Computed values

r2SCAN+rVV10 gives CaEuSb (I4/mmm) a theoretical band gap including spin-orbit coupling of 0.00 eV.
r2SCAN predicts that Hf4NbRh3 (Pmmm) has a theoretical band gap including spin-orbit coupling of 0.00 eV.
r2SCAN predicts that Co2NiIr3 (Cmmm) has a theoretical band gap including spin-orbit coupling of 0.00 eV.
r2SCAN+rVV10 gives Ba2SrUAs4 (P2/m) a theoretical band gap including spin-orbit coupling of 0.00 eV.
r2SCAN predicts that Ca3Sn13 (Amm2) has a theoretical band gap including spin-orbit coupling of 0.00 eV.
r2SCAN predicts that BaInSn4 (Immm) has a theoretical band gap including spin-orbit coupling of 0.00 eV.
r2SCAN gives TaMnZn (R-3m) a theoretical band gap including spin-orbit coupling of 0.00 eV.
r2SCAN predicts that TaV2Pt (P42/mmc) has a theoretical band gap including spin-orbit coupling of 0.00 eV.
r2SCAN predicts that Sr3Au4Al4 (I-43m) has a theoretical band gap including spin-orbit coupling of 0.00 eV.
HSE06 gives CaBi3O7 (Pnma) a theoretical band gap including spin-orbit coupling of 0.00 eV.
r2SCAN gives NiPtGe2 (P21/m) a theoretical band gap including spin-orbit coupling of 0.00 eV.
r2SCAN+U predicts that Mn8Al4B8PoO24S (P-42m) has a theoretical band gap including spin-orbit coupling of 2.89 eV.